Formula & Symmetry & Case & Theory & Remark & Energy of cleavage [J/m^2] \\
\hline
Mo$_2$S$_2$SeTe & No. 12 & sheet, 1 layer thick & rVV10 & - & 0.44 \\
Sb$_2$STe$_2$ & No. 166 & sheet, N = 2 layers & r2SCAN+D3(BJ) & - & 0.33 \\
CdBr$_2$ & No. 166 & sheet, N = 4 layers & r2SCAN+rVV10 & - & 0.21 \\
Hf$_3$Zr$_2$S$_6$Te$_4$ & No. 8 & sheet, N = 2 layers & rVV10 & - & 0.37 \\
ScI$_3$ & No. 148 & sheet, N = 3 layers & r2SCAN+D3(BJ)-ATM+SOC & - & 0.18 \\
Pb3CdSSe3 & Imm2 & sheet, 1 layer & rVV10 & - & 0.50 \\
Bi2Sb2Ga2Te9 & C2/m & sheet, 2 layers & r2SCAN+rVV10 & - & 0.31 \\
Nb$_2$WS$_5$Se & No. 8 & sheet, 1 layer thick & r2SCAN+D3(BJ) & - & 0.46 \\
B$_2$S$_2$O$_9$ & No. 5 & sheet, N = 2 layers & rVV10 & - & 0.28 \\
NiSe$_2$ & No. 164 & sheet, N = 2 layers & DFT-LDA & - & 0.67 \\
CaTlTeI & R3m & sheet, 1 layer & DFT-LDA & - & 0.27 \\
TiSnSe$_4$ & No. 13 & sheet, N = 2 layers & HSE06+D3 & - & 0.25 \\
Ca$_2$SCl$_2$ & No. 166 & sheet, N = 3 layers & MACE-MPA-0+D3(BJ) (machine-learned potential) & - & 0.22 \\
MgSn$_4$ZnO$_6$ & No. 8 & sheet, N = 2 layers & HSE06+D3 & - & 0.30 \\
WSSe & No. 51 & sheet, N = 2 layers & rVV10 & - & 0.48 \\
BiRhBr$_6$ & No. 5 & sheet, 1 layer thick & DFT-LDA & - & 0.22 \\
NaTaOCl4 & C2/m & sheet, 2 layers & rev-vdW-DF2 & doubtful: the cells may differ in a second way, such as a distortion that only some of them made, so their differences needn't come from the stated change & 0.12 \\
Zr$_2$WTiTe$_8$ & No. 12 & sheet, N = 2 layers & rVV10 & - & 0.48 \\
WMo₃ReS₁₀ & Cm & sheet, 2 layers & rVV10 & - & 0.50 \\
VSnSe$_4$ & No. 12 & sheet, N = 2 layers & r2SCAN+D3(BJ) & - & 0.39 \\
Ga$_6$Te$_3$SeS$_2$ & No. 8 & sheet, N = 2 layers & PET-OMat-S+D3(BJ) (machine-learned potential) & - & 0.27 \\
CdSn$_2$I$_6$ & No. 12 & sheet, N = 2 layers & r2SCAN+D3(BJ)-ATM & - & 0.15 \\
WMo$_2$S$_3$Te$_3$ & No. 8 & sheet, N = 2 layers & r2SCAN+rVV10 & - & 0.55 \\
CuS$_2$C$_2$O$_6$F$_6$ & No. 2 & sheet, 1 layer thick & rVV10 & - & 0.17 \\